Calculated properties

PBEsol+U gives the calcium plutonium oxide CaPuO4 in R-3m, No. 166 a net magnetic moment of 2.00 μB/formula unit.
hybrid DFT (HSE06) gives AgAl5Se5S3 in P-43m a net magnetic moment of 0.00 μB/formula unit.
DFT (r2SCAN) gives Zr2CrMnCo2 intermetallic in Cmcm, No. 63 (remark: doubtful: it relaxed to a cell whose proportions differ from the given one's by over 8%; another spin order may be lower) a net magnetic moment of 6.67 μB/formula unit.
DFT (PBEsol) predicts that PtPdNi2 intermetallic in Cmmm, No. 65 has a net magnetic moment of 2.16 μB/formula unit.